Compound, Space group, Case, Functional, Remark, Result
TaNbV3, Cm, -, GGA-PBEsol, -, bulk modulus K 192 GPa
Y2Ir3Al9, Cmcm, -, r²SCAN, -, interband imaginary permittivity ε″ at 3 eV 18; interband imaginary permittivity ε″ at 5 eV 10
SrSnS2, P4/mmm, -, TASK, -, me* 0.14 m0
"β-AlGaO3/β-Al0.25In0.5Ga1.25O3 interface, (010) orientation, at the in-plane lattice constant of β-Ga2O3", -, -, a dielectric-dependent hybrid + SOC, -, conduction band offset of β-Al0.25In0.5Ga1.25O3 with respect to β-AlGaO3 -1.398 eV; calculated band gap of β-AlGaO3 6.116 eV; calculated band gap of β-Al0.25In0.5Ga1.25O3 4.582 eV
Y2ZrCu6, P6/mmm, -, r²SCAN, "metallic, and in good metals electrons carry most of the heat", B/G ratio 4.34; longitudinal elastic wave velocity (vl) 4.26 km s⁻¹; shear wave velocity 1.79 km s⁻¹; Debye sound velocity vD 2.02 km s⁻¹; Debye temperature 234 K; amorphous limit of the lattice thermal conductivity 0.66 W/m-K
Sr4BiO6, R-3c, -, r²SCAN, -, DOS-weighted average phonon frequency ωav 214 cm⁻¹; Debye temperature from the first moment of the phonon density of states 411 K; maximum phonon gap 0 cm⁻¹; ZPE 39.8 meV/atom; gravimetric heat capacity at constant volume (298 K) 0.376 J/(g K)
Ni3Sb2, Ibam, -, r²SCAN, -, calculated band-gap energy 0.0 eV
Sr2Zn2O2TeSe, P3m1, -, HSE06 + SOC, -, intrinsic a-axis conductivity per unit relaxation time (σa/τ) at T = 900 K 0.00023 ×10¹⁸ per Ω m s; relaxation-time-normalized electrical conductivity of the undoped crystal parallel to the c axis at 900 K 3.1e-05 ×10¹⁸ per Ω m s
Mg2AsN3, Cmc21, electrons, HSE06 + SOC, -, (PF/τ)_max (300 K) 2.2 ×10¹⁰ W/(m K² s); (PF/τ)_max (600 K) 6.1 ×10¹⁰ W/(m K² s); (PF/τ)_max (900 K) 11 ×10¹⁰ W/(m K² s)
2H-CuAlO2, P63/mmc, CB electrons, r2SCAN + SOC, -, thermopower S with 1e+18 carriers/cm³ at 300 K -475 μV/K; thermopower S with 1e+19 carriers/cm³ at 300 K -280 μV/K; thermopower S with 1e+20 carriers/cm³ at 300 K -107 μV/K
C7H5N3O, P21/c, -, r2SCAN+rVV10, -, electron effective mass for density of states calculations 2.1 m0; effective DOS Nc (T = 300 K) 7.8e+19 cm^-3; CB1–CB2 separation 0.00 eV; hole mass 4.7 m0; valence-band density-of-states effective mass 5.3 m0; hole effective density of states (Nv) at 300 K 3e+20 cm^-3
CdPb3Ta4O14, R-3m, -, r²SCAN, -, me* 0.94 m0